orthorhombic PdAgTe₂ (Pmma); r²SCAN; compression modulus: 79 GPa
rhombohedral PbNiF₆ (R3̄); r²SCAN; compression modulus: 36 GPa
Mg4Te3S (Pmm2); r2SCAN+rVV10; compression modulus: 43 GPa
rhombohedral PdSc₂Sb₂ (R3m); r2SCAN+rVV10; compression modulus: 88 GPa
cubic Rh₄ScY (F4̄3m); r²SCAN; compression modulus: 177 GPa
triclinic C₂₀H₁₉O₄NS (P1); r2SCAN+D4; compression modulus: 11 GPa
triclinic Ag₃P₂O₈ (P1̄); r²SCAN; compression modulus: 65 GPa
Ni2AuGe4 (R-3m); r²SCAN; compression modulus: 122 GPa
monoclinic Fe₂Sr₂Si₂C (C2/m); r²SCAN; compression modulus: 53 GPa
orthorhombic Al₂Ru₃Ge (Cmmm); r²SCAN; compression modulus: 231 GPa
triclinic SrLiP₃O₉ (P1̄); r²SCAN; compression modulus: 50 GPa
RbLi2I2Br (Imm2); r2SCAN+rVV10; compression modulus: 15 GPa